Calculated properties

Compound; Symmetry; Functional; Result
Hg2CdS3; C2, #5; r²SCAN; "unit-cell volume 292.9 Å³; number of formula units Z 2"
GeC2N4; Pn-3m, #224; r²SCAN; unit-cell volume (Z = 2) 322.4 Å³
ordered Cs0.5Rb1.5Te; P-4m2, #115; B3PW91; unit-cell volume (6 atoms) 330.9 Å³
WZnAl2; I-4m2; WC; unit-cell volume (8 atoms) 115.7 Å³